| Compound | Space group | Theory | Calculated electronic band gap [eV] |
|---|---|---|---|
| KHgI | P4/nmm, No. 129 | HSE06 hybrid DFT | 4.2 |